Simulation summary

## manganese gallium silicide MnGaSi [P4/nmm, #129]
r2SCAN meta-GGA results
unit-cell parameter a: 3.025 Å
c lattice constant: 7.910 Å
D$_{calc}$: 7.006 g/cm3
average distance from each atom to its closest neighbor: 2.443 Å
average distance from Mn to its 14 nearest neighbors: 2.671 Å

## AgZnVO4 [I-4], electrons
HSE06 + SOC results
thermopower S with 1e+18 carriers/cm³ at 900 K: -717 μV K⁻¹
thermopower S with 1e+19 carriers/cm³ at 900 K: -519 μV K⁻¹
thermopower S with 1e+20 carriers/cm³ at 900 K: -324 μV K⁻¹
thermopower S with 1e+21 carriers/cm³ at 900 K: -150 μV K⁻¹

## intermetallic Ti$_3$TaIr$_{12}$ [P4/mmm, #123]
r2SCAN meta-GGA results
zz component of the Ta electric-field-gradient tensor in its principal axis system: -1.46 ×10²¹ V/m²
Ta quadrupolar asymmetry parameter η$_Q$: 0.00
magnitude of the Ta quadrupole coupling constant: 112 MHz
highest NQR transition frequency for Ta: 24.0 MHz

## Ca2AgZn3 [Cm]
r2SCAN meta-GGA results
elastic stiffness C11: 79.4 GPa
elastic stiffness C12: 38.0 GPa
elastic stiffness C13: 32.2 GPa
elastic stiffness C22: 99.6 GPa
elastic stiffness C23: 36.3 GPa
elastic stiffness C33: 76.8 GPa

## Zr3Fe2Au [P4/mmm]
EAM (force field) results
Voigt–Reuss–Hill shear modulus: 40.09 GPa
E$_{VRH}$: 109.5 GPa
C11: 183.5 GPa
C12: 108.5 GPa
C13: 124.4 GPa
C33: 145.6 GPa

## rubidium magnesium gold sulfide RbMgAuS$_2$ [Cmme, #67]
HSE06 hybrid DFT results
calculated minimum direct band gap: 2.95 eV
calculated E$_g$ (with SOC): 2.76 eV
calculated direct band gap with SOC: 2.77 eV

## K$_3$HoP$_2$O$_8$ [P2$_1$/m, #11]
HSE06 hybrid DFT results
remark: 4f levels left out
calculated minimum direct band gap: 7.11 eV

## titanium tin telluride Ti$_4$SnTe$_8$ [F$\bar{4}$3m, #216], (001) face, 5.6 Å thin film
HSEsol results
remark: doubtful: this k-mesh is coarse for a metal
surface EA: 4.75 eV

## yttrium nickel boride YNi$_4$B [P6/mmm, #191], +1% biaxial (0001) strain at constant perpendicular cell length
DFT-LDA results
D(E) averaged from about 0.4 eV below to about 0.4 eV above E$_F$: 0.611 states/eV per atom

## SbTl3 [Pm-3m]
HSE06 hybrid DFT results
calculated band gap: 0.00 eV

## Sr$_3$B$_2$S$_6$ [C2/c, #15], Cl substitutional on S ($\mathrm{Cl_{S}}$), 8f position, fractional coordinates 0.22, 0.31, 0.78, synthesis conditions most favouring the defect
r2SCAN with HSE06 band edges results
charge-state +1 formation energy (E$_F$ at the VB maximum): -0.14 eV
charge-state 0 formation energy (E$_F$ at the VB maximum): 2.06 eV
charge-state -1 formation energy (E$_F$ at the VB maximum): 4.88 eV

## intermetallic Mg$_5$PdAu$_6$ [Immm, #71]
r2SCAN meta-GGA results
remark: metallic, and in good metals electrons carry most of the heat
bulk/shear modulus ratio: 4.20
longitudinal speed of sound: 3.46 km s⁻¹
sound velocity v$_T$ (shear mode): 1.47 km s⁻¹
average sound speed v$_{avg}$: 1.66 km s⁻¹
Debye temperature θ$_D$: 192 K
theoretical minimum κ$_L$: 0.54 W/m-K

## Ti6SiN4 [Cmcm]
r2SCAN meta-GGA results
elongation of the equilibrium crystal habit: 1.31
Wulff shape flatness: 1.051
surface area fraction of the dominant form on the equilibrium crystal shape: 56 %
area-weighted mean surface energy from the Wulff construction: 1.78 J m-2
E$_f$ of a 5 nm nanoparticle: -1.446 eV/atom
particle sphericity from the Wulff construction: 0.86

## barium zinc aluminum fluoride Ba$_2$ZnAlF$_9$ [Pnma, #62]
r2SCAN meta-GGA results
energy above the hull (EAH): 5 meV per atom
cohesive energy E$_c$: 5.08 eV/atom
D$_{calc}$: 4.95 g/cm3

## BiCa$_4$SbS [I4mm, #107], free holes
HSE06 + SOC results
maximum power factor per unit relaxation time (PF/τ) for Seebeck magnitudes ≥ 100 μV/K at 300 K: 3.0 ×10¹⁰ W/(m K² s)

## silver zinc aluminum telluride AgZn$_2$AlTe$_4$ [I$\bar{4}$2m, #121], free holes
r2SCAN + SOC results
largest ratio of power factor to scattering time at 300 K: 6.0 ×10¹⁰ W/(m K² s)
largest ratio of power factor to scattering time at 600 K: 18 ×10¹⁰ W/(m K² s)
largest ratio of power factor to scattering time at 900 K: 34 ×10¹⁰ W/(m K² s)

## rhombohedral LaAlO3 [R-3c], N on O's site next to interstitial H
r2SCAN meta-GGA results
metastable transition level (3+/4+) above E$_v$: 0.14 eV
metastable donor level (0/1+) above E$_v$: 0.41 eV

## intermetallic MnPtAl [P6$_3$/mmc, #194], (11$\bar{2}$0) face, 6.4 Å thin film
MACE-MPA-0 (machine-learned potential) results
specific surface energy: 1.48 J m-2

## sodium nickel palladium oxide Na$_2$NiPd$_2$O$_6$ [C2/m, #12]
r2SCAN+U results
electron band mass: 2.20 m_e

## SbPO$_4$ (antimony phosphate) [Pnma, #62]
r2SCAN+rVV10 shifted to the HSE06 gap results
direct absorption onset at α = 1 μm⁻¹: 5.47 eV
calculated blueshift of the absorption onset from the bandgap: 0.36 eV
direct absorption onset at α = 10 μm⁻¹: 5.56 eV
coefficient of direct absorption for 589 nm light: 0.00 per μm
maximum theoretical PV efficiency for a 0.5-micrometer-thick absorber (direct absorption only): 0.0 %

## ordered In$_{0.75}$Ga$_{0.25}$P [P$\bar{4}$3m, #215]
ensemble Monte Carlo (on r2SCAN's valleys corrected by HSE06) results
drift velocity of electrons in an electric field of 100 kV/cm: 0.92 10⁷ cm/s

## nickel gallium phosphide Ni$_5$GaP [P4/mmm, #123], biaxially strained by -0.8% in the (100) plane
DFT (PBEsol) results
volume per atom: 11.1 Å³/atom

## cesium scandium tantalum oxide Cs$_3$ScTa$_2$O$_8$ [P$\bar{3}$m1, #164]
r2SCAN + SOC results
valence-band spin splitting Δ$_v$: 0.00 meV
valence-band spin-splitting coefficient α: 0.00 eV Å
SOC-induced conduction-band spin splitting: 0.00 meV
spin-splitting coefficient α for conduction electrons: 0.00 eV Å

## La2SiTe [P63/mmc]
HSE06 hybrid DFT results
calculated band gap: 0.00 eV

## intermetallic CaAu$_2$Al$_2$ [P4/nmm, #129]
r2SCAN meta-GGA results
remark: metallic, and in good metals electrons carry most of the heat
bulk/shear modulus ratio: 3.04
longitudinal speed of sound: 4.00 km s⁻¹
sound velocity v$_T$ (shear mode): 1.91 km s⁻¹
average sound speed v$_{avg}$: 2.15 km s⁻¹
Debye temperature θ$_D$: 235 K
theoretical minimum κ$_L$: 0.59 W/m-K

## Al$_7$BN$_8$ [Cm, #8]
r2SCAN meta-GGA results
elastic stiffness C11: 415 GPa
elastic stiffness C12: 110 GPa
elastic stiffness C13: 114 GPa
elastic stiffness C22: 422 GPa
elastic stiffness C23: 141 GPa
elastic stiffness C33: 429 GPa

## Be$_2$La$_2$GeO$_7$ [P$\bar{4}$2$_1$m, #113]
r2SCAN meta-GGA results
bulk/shear modulus ratio: 2.01
longitudinal speed of sound: 6.80 km s⁻¹
sound velocity v$_T$ (shear mode): 3.72 km s⁻¹
average sound speed v$_{avg}$: 4.15 km s⁻¹
Debye temperature θ$_D$: 537 K
theoretical minimum κ$_L$: 1.5 W/m-K

## Ba2GeSe2S2 [P21/m]
r2SCAN+rVV10 results
bulk modulus K: 31 GPa

## HfVN [P4/nmm]
r2SCAN meta-GGA results
remark: metallic, and in good metals electrons carry most of the heat
bulk/shear modulus ratio: 1.57
longitudinal speed of sound: 6.48 km s⁻¹
sound velocity v$_T$ (shear mode): 3.81 km s⁻¹
average sound speed v$_{avg}$: 4.22 km s⁻¹
Debye temperature θ$_D$: 543 K
theoretical minimum κ$_L$: 1.5 W/m-K

## intermetallic La$_3$Y$_2$Co$_2$ [C2/m, #12]
r2SCAN + SOC results
Co orbital moment for magnetization along the b axis: 0.054 Bohr magnetons

## zinc beryllium telluride ZnBe$_3$Te$_4$ [Pmn2$_1$, #31], interstitial H atom ($\mathrm{H_{i}}$)
the study of a defect in HSE06 (with r2SCAN's lattice and size correction) results
HSE06 donor charge transition level below the conduction band minimum: 1.85 eV
acceptor transition level of the defect above the valence band maximum (HSE06): 0.73 eV
depth of the deepest CTL from the closest band edge (HSE06 hybrid functional): 0.73 eV
formation energy of interstitial H⁺ at the valence band maximum (HSE06, relative to H$_2$ gas): 1.46 eV

## HgAsO3I [P-1]
r2SCAN+rVV10 results
energy relative to competing phases: 22 meV per atom